DFT results

- MgRhIr2 (No. 44): DFT (r2SCAN) compression modulus 250 GPa
- AgCuNiSn (No. 166): PET-OMat-S (machine-learned potential) compression modulus 114 GPa
- NaMgScWO6 (No. 146): DFT (r2SCAN) compression modulus 151 GPa
- IrBiP (No. 14): DFT (r2SCAN) compression modulus 143 GPa